DFT results

According to r2SCAN, In2AlGaSe4 (space group C2) (remark: doubtful: the cell and its end members may not have kept one structure) has an energy of mixing from InGaSe2 and InAlSe2 in the C2/c structure of 1.696 meV/atom.